With r²SCAN, we obtain for Mg2AsN3 [Cmc2_1] a magnetic moment of 0.00 μB/formula unit.
Calculations on the radium zirconium sulfide RaZrS3 [Pnma] with r2SCAN+rVV10 yield a magnetic moment of 0.00 μB/formula unit.
Calculations on barium metavanadate (BaV2O6) [C222] with r2SCAN+rVV10 yield a magnetic moment of 0.00 μB/formula unit.
Calculations on the calcium gold silicide CaAu2Si [Cmcm] with r²SCAN yield a magnetic moment of 0.00 μB/formula unit.